{"compound": "Nb7Ge3", "space_group": "P21/m", "method": "r²SCAN", "volume of the conventional unit cell (80 atoms) [Å³]": 1378, "volume per atom [Å³]": 17.23}
{"compound": "hexagonal CeRh3B2", "space_group": "P6/mmm", "method": "r²SCAN", "volume of the conventional unit cell (6 atoms) [Å³]": 79.92, "volume per atom [Å³]": 13.32}
{"compound": "hexagonal Pt2Si3", "space_group": "P6_3/mmc", "method": "r²SCAN", "volume of the conventional unit cell [Å³]": 159.0, "number of atoms in the cell": 10, "volume per atom [Å³]": 15.90}
{"compound": "CsK3Te2", "space_group": "P-4m2", "method": "PET-MAD-S 1.6 (machine-learned potential)", "volume of the conventional unit cell [Å³]": 294.2, "number of atoms in the cell": 6}
{"compound": "tetragonal Fe2Ni5Al", "space_group": "P4/mmm", "method": "r²SCAN", "volume of the conventional unit cell (8 atoms) [Å³]": 88.88, "volume per atom [Å³]": 11.11}
{"compound": "4H-Ge", "method": "GFN1-xTB (tight binding)", "volume of the conventional unit cell [Å³]": 195.0, "number of atoms in the cell": 8, "volume per atom [Å³]": 24.38}
{"compound": "wurtzite ZnS", "space_group": "P6_3mc", "method": "PBEsol", "volume of the conventional unit cell (Z = 2) [Å³]": 76.69}
{"compound": "trigonal Ti2Nb4C3", "space_group": "P-3m1", "method": "PBE", "volume of the conventional unit cell [Å³]": 124.8, "number of atoms in the cell": 9}